[r2SCAN+D3(BJ)] C4H10F4GeS2 (space group P21/c): formation energy from the elements = -0.79 eV/atom
[r²SCAN] NiSrH₃ (space group P6₃/mmc): formation energy from the elements = -0.45 eV/atom
[r2SCAN+U+rVV10] NiNCl₂ (space group C2/m): formation energy from the elements = -0.77 eV/atom
[r2SCAN+rVV10] BiSc₆Sb₅ (space group C2/m): formation energy from the elements = -1.08 eV/atom
[r2SCAN+U] VCd₂Tl₃F₉ (space group P3̄m1): formation energy from the elements = -2.38 eV/atom
[mBEEF] Tl4InI5 (space group Immm) (remark: doubtful: it includes the strain energy of another functional's geometry): formation energy from the elements = -0.77 eV/atom
[SevenNet-0+D3(BJ) (machine-learned potential)] ordered Hf₀.₅Zr₀.₅GeO₄ (space group Cm): formation energy from the elements = -2.56 eV/atom
[r2SCAN+rVV10] VNp₂Tl₃Se₆ (space group C2/m): formation energy from the elements = -1.15 eV/atom
[r²SCAN] Ni₁₂BaSi₆ (space group R3̄m): formation energy from the elements = -0.44 eV/atom
[r²SCAN] ThFeAsN (space group P4/nmm): formation energy from the elements = -1.25 eV/atom
[r²SCAN] VCaCsO₄ (space group P2₁/m): formation energy from the elements = -2.82 eV/atom
[r²SCAN] SnCaSr (space group F4̄3m): formation energy from the elements = -0.73 eV/atom